HSE03 run on Lu3Rh2Pt (P4/mmm, no. 123) (remark: doubtful) finished: density of states N(E) averaged over approximately E_F ± 0.2 eV = 0.453 states/eV per atom
AM05 run on Ag3Ni (P4/mmm, no. 123) finished: density of states N(E) averaged over approximately E_F ± 0.2 eV = 0.601 states/eV per atom, average band velocity magnitude at E_F = 5.020 10⁵ m/s
vdW-DF-cx run on MgMnNi4Au2N2 (I4/mmm), -2% biaxial strain in the (100) plane (remark: not the ground state) finished: density of states N(E) averaged over approximately E_F ± 0.2 eV = 0.511 states/eV per atom, DOS spin polarization near E_F = -1.11 %, maximum site-projected spin moment = 3.058 Bohr magnetons
DFT (LDA) run on CoPt3 (C2/m, no. 12) finished: density of states N(E) averaged over approximately E_F ± 0.2 eV = 1.267 states/eV per atom, average band velocity magnitude at E_F = 3.177 10⁵ m/s, DOS spin polarization near E_F = -28.45 %, maximum site-projected spin moment = 1.937 Bohr magnetons; vs measured: CoPt3 (L1_2 ordered, Pm-3m): ordered moment 1.64 μB (for Co, bulk, chemically ordered, polarized neutron scattering)
DFT-HSE06 run on In2Se (P-3m1, no. 164), (11-20) in-plane biaxial strain of -1.5%, no out-of-plane cell relaxation finished: density of states N(E) averaged over approximately E_F ± 0.2 eV = 0.266 states/eV per atom, average band velocity magnitude at E_F = 8.904 10⁵ m/s, energy difference ΔE with respect to the unstrained lattice = 2.961 meV atom⁻¹, average in-plane stress (tensile positive) = -1.227 GPa
DFT-PBEsol run on SrNi2As2 (I4/mmm, no. 139) finished: density of states N(E) averaged over approximately E_F ± 0.2 eV = 0.548 states/eV per atom, ħω_p (directional average) = 4.531 eV, ħω_p,ab = 4.227 eV, intraband plasma energy for polarisation parallel to the c axis = 5.085 eV, orientationally averaged ρλ figure of merit = 12.93 10⁻¹⁶ Ω m², resistivity–mean free path product in the basal plane = 14.04 10⁻¹⁶ Ω m²
DFT (LDA) run on InSn (P21/m, no. 11) finished: density of states N(E) averaged over approximately E_F ± 0.2 eV = 0.463 states/eV per atom, average band velocity magnitude at E_F = 11.18 10⁵ m/s
DFT-r2SCAN run on Sr2NiAuAl4 (Amm2, no. 38), under biaxial strain of -1% in the (001) plane finished: density of states N(E) averaged over approximately E_F ± 0.2 eV = 0.438 states/eV per atom, average in-plane stress (tensile positive) = -1.533 GPa